First-principles data

MnCo3Pt2Ni2 in P-4m2, No. 115 by PET-OMat-S (machine-learned potential) => energy of formation -0.12 eV per atom
Zr12AuIn3 in P4/mmm, No. 123 by DFT-r2SCAN => energy of formation -0.29 eV per atom
BaSrAu2S2Cl2 in P4mm, No. 99 by DFT-r2SCAN => energy of formation -1.49 eV per atom
PrTiGe in P4/nmm, No. 129 by DFT-r2SCAN => energy of formation -0.73 eV per atom
BaSr2Ca3 in P4/mmm, No. 123 by DFT-PBEsol => energy of formation 0.03 eV per atom
Pr5Ta2O12 in C2/m, No. 12 by DFT-r2SCAN => energy of formation -3.48 eV per atom
PbInPuBr6 in P-31c, No. 163 by r2SCAN+rVV10 => energy of formation -1.33 eV per atom
Ni7AsP2 in I4/mmm, No. 139 by DFT-r2SCAN => energy of formation -0.38 eV per atom
Ba3Zr2S7 in Cmmm, No. 65 by r2SCAN+rVV10 => energy of formation -2.13 eV per atom
Cs2PbClI4Br in I4mm by PET-OMat-S (machine-learned potential) (remark: doubtful: it relaxed to a cell whose proportions differ from the given one's by over 8%) => energy of formation -1.11 eV per atom
NbV2S in Cmcm, No. 63 by DFT-r2SCAN => energy of formation -0.63 eV per atom
barium amide in I41/amd, No. 141 by DFT-r2SCAN => energy of formation -0.60 eV per atom [measured: Ba(NH2)2 (Cc): formation enthalpy -78.9 kcal/mol (298 K)]
tantalum trialuminide in Pm-3m, No. 221 by DFT-HSE06 (remark: doubtful: it includes the strain energy of another functional's geometry) => energy of formation -0.19 eV per atom [measured: TaAl3 (I4/mmm): formation enthalpy -26.1 kcal/mol (298 K)]
Rh2ZnSi2 in P4/mbm, No. 127 by DFT-PBEsol => energy of formation -0.51 eV per atom
YPuO4 in P4/mmm, No. 123 by DFT-r2SCAN => energy of formation -3.48 eV per atom
ScTaN2O in Fmmm by MACE-MPA-0 (machine-learned potential) => energy of formation -1.75 eV per atom